Calculated properties

* hexagonal YMn6Sn4Ge2 (P6/mmm): r2SCAN meta-GGA modulus of rigidity 56.0 GPa, tensile modulus 131 GPa, negative ratio of transverse to axial strain 0.17, density 7.41 g/cc, B 64.3 GPa, universal anisotropy index A^U 0.13
* film of Cu (111) on Pt2Si (101): r²SCAN+rVV10 work of interfacial separation per unit area 2.93 J m⁻², work of adhesion (capped at twice the metal surface energy) 2.93 J m⁻², angle of contact 55 deg, equilibrium interface separation deq 2.07 Å
* triclinic C3H4LiN7O (P-1), conduction electrons: HSE06 with spin–orbit coupling S (600 K, doping 1e+18 cm⁻³) -650 μV/K, S (600 K, doping 1e+19 cm⁻³) -452 μV/K, S (600 K, doping 1e+20 cm⁻³) -256 μV/K, S (600 K, doping 1e+21 cm⁻³) -73 μV/K
* AgCr4AlS8 (F-43m), neutral Ag interstitial, 28-atom cell, from the pure elements: DFT-LDA (remark: not the ground state; doubtful: it includes the strain energy of another functional's geometry) formation energy 1.86 eV